Calculated properties

Compound	Symmetry	Functional	K_HSE06 [GPa]	Modulus of rigidity from HSE06 [GPa]	Young's modulus calculated with HSE06 [GPa]
La2SnS5	Pbam, no. 55	HSE06	78	38	97
DyPtAu	P-62m, no. 189	HSE06	122	34	93
CaVO2	R-3m	HSE06	147	97	238